First-principles data

SrLa2Ag (No. 99) by DFT (PBEsol) -> bulk elastic modulus 28 GPa
Cu6MnTaS8 (No. 115) by r2SCAN meta-GGA -> bulk elastic modulus 43 GPa
Y2Au3Ga5 (No. 36) by r2SCAN meta-GGA -> (ρλ)_max (worst transport axis) 63.9 ×10⁻¹⁶ Ω m²
PdPt2Bi2 (No. 166) by r2SCAN meta-GGA -> cell volume per atom 21.4 Å³/atom
Cd2VO3(PO4) (Cm) by HSE06 hybrid DFT -> computed smallest direct gap 4.56 eV, computed band gap with SOC 4.41 eV
Li2PbF6 (No. 162) by HSE06 hybrid DFT -> conduction-band effective mass 0.86 m_e
CrB-type SrGe by r2SCAN meta-GGA -> optical absorption per unit volume of a small spherical particle in water between 400 and 700 nm 9.1 μm²/μm³, optical absorption per unit volume of a small spherical particle in water between 700 and 1350 nm 7.2 μm²/μm³
Y2Mo2O7 (No. 88) by r²SCAN+U shifted to the HSE06 gap -> computed onset energy in excess of the band gap E_g 0.49 eV, direct absorption onset at α = 10 μm⁻¹ 2.02 eV, direct contribution to the absorption coefficient at 589 nm 11 per μm, ideal solar cell efficiency for a 0.5 μm thick absorber with direct absorption only 18.2 %
Ba2HgTaO6 (No. 225) by G0W0@r²SCAN -> G0W0 band narrowing at the Fermi level (r2SCAN starting point) -10 %, occupied quasiparticle bandwidth from one-shot GW on r2SCAN 4.72 eV, quasiparticle residue Z_F at the Fermi surface in G₀W₀ starting from r2SCAN 0.59
Co5Pt6Cu (No. 65) by r2SCAN meta-GGA -> cell volume per atom 13.4 Å³/atom
BaSrNiGa (R3m), at 2 GPa by DFT (PBEsol) -> cell volume per atom 29.7 Å³/atom
C18H13BrN2O (P-1) by r²SCAN+rVV10 -> mean Bader charge on carbon atoms 0.13 e, mean Bader charge on hydrogen atoms 0.12 e, mean Bader charge on oxygen atoms -1.16 e, mean Bader charge on nitrogen atoms -1.32 e, mean Bader charge on bromine atoms -0.10 e
MnCu3Zn6 (P21/m) by r2SCAN meta-GGA -> Mn 3d PDOS at E_F (states/eV/Mn atom) 0.59, Cu 3d PDOS at E_F (states/eV/Cu atom) 0.070, Zn 3d PDOS at E_F (states/eV/Zn atom) 0.007
PtLi2In (No. 123) by MACE-MPA-0 (machine-learned potential) -> cell volume per atom 16.1 Å³/atom
SrCaYBiO6 (No. 2) by HSE06 hybrid DFT -> computed bandgap 3.82 eV
film of monoclinic Al2O3(100) on WN(10-10) by r²SCAN+rVV10 (remark: an idealized interface; this method failed its lab check) -> relaxed-ion A/C of the interface -1.9 m²/F, EOT increase with ions allowed to relax -0.7 Å
R-3m GeSb2Te4(0001) on P63mc InN(0001)A by r²SCAN+rVV10 -> W_sep 1.07 J m⁻², shortest interatomic distance across the interface 2.03 Å
Ca2BiCrO6 (No. 36) by r²SCAN+U -> F_vib including zero-point energy at 50 K 61 meV/atom, F_vib including zero-point energy at 100 K 59 meV/atom, F_vib including zero-point energy at 200 K 48 meV/atom, F_vib including zero-point energy at 298 K 29 meV/atom, F_vib including zero-point energy at 600 K -67 meV/atom, F_vib including zero-point energy at 1000 K -250 meV/atom
hexagonal antiperovskite Ba3BiN by r²SCAN with spin–orbit coupling (remark: The undoped crystal's own electrons and holes change the coefficient by 10 μV/K or more up to 10¹⁸ per cm³ at 900 K, and the second set's often at heavier doping and lower temperature too. Those values hang on the gap, and on giving electrons and holes the same relaxation time. r2SCAN usually makes a gap too narrow. HSE06 gives these bands a gap of 0.99 eV) -> intrinsic S_aa(600 K) 108 μV K⁻¹, intrinsic S_aa(900 K) 68 μV K⁻¹, thermopower S (undoped, c direction, 600 K) 349 μV K⁻¹, thermopower S (undoped, c direction, 900 K) 147 μV K⁻¹
FrInTe2 (No. 194), cell parameters taken from FrLuTe2 by HSE06 hybrid DFT -> lowest Γ-point phonon frequency excluding acoustic modes (imaginary reported as negative) 22.51 1/cm
La8Co3Rh (Cm) by r2SCAN meta-GGA -> modulus of rigidity (G) 14.1 GPa, Young's modulus (Y) 36.8 GPa, Poisson's ratio (μ) 0.30, ρ 5.80 g cm⁻³, incompressibility K 31.0 GPa, A^U 0.08
Mg3ZnS4 (P-43m) by HSEsol -> total magnetic moment per atom 0.00 μB per atom
ZrNbW14 (No. 65) by r2SCAN meta-GGA -> mean Bader charge on zirconium atoms 1.25 e, mean Bader charge on niobium atoms 0.76 e, mean Bader charge on tungsten atoms -0.14 e
Nb3B4 (No. 71) by r2SCAN meta-GGA -> directionally averaged linear thermal expansion coefficient α_L at 100 K 1.7 ppm/K, directionally averaged linear thermal expansion coefficient α_L at 200 K 3.9 ppm/K, directionally averaged linear thermal expansion coefficient α_L at 300 K 5.3 ppm/K, directionally averaged linear thermal expansion coefficient α_L at 400 K 6.1 ppm/K, directionally averaged linear thermal expansion coefficient α_L at 500 K 6.5 ppm/K, directionally averaged linear thermal expansion coefficient α_L at 700 K 7.0 ppm/K; vs experiment: linear thermal expansion coefficient = 9.9 10⁻⁶/K (300 to 1300 K)